Pt<sub>2</sub>Ba (Fd-3m)
functional: r²SCAN
dimensionless electron–phonon coupling (EPC) strength λ: 0.34
share of the total EPC constant due to the three lowest-frequency phonon branches: 33 %
superconducting transition temperature: 0.00 K
anisotropic superconducting transition temperature: 0.24 K
electronic heat capacity coefficient renormalised by electron-phonon coupling: 4.1 mJ/(K² mol of formula units)
total DOS at the Fermi level (both spins): 0.43 per eV per atom

Pd<sub>7</sub>Sr<sub>3</sub>B<sub>2</sub> (R-3m)
functional: r²SCAN
dimensionless electron–phonon coupling (EPC) strength λ: 0.16
share of the total EPC constant due to the three lowest-frequency phonon branches: 17 %
superconducting transition temperature: 0.00 K
anisotropic superconducting transition temperature: 0.00 K
electronic heat capacity coefficient renormalised by electron-phonon coupling: 7.1 mJ/(K² mol of formula units)
total DOS at the Fermi level (both spins): 0.22 per eV per atom